Pd4Fe2Se3S [Cm]; GGA-PBEsol; cell volume V: 298.5 Å³; number of atoms in the cell: 20; volume per atom: 14.93 Å³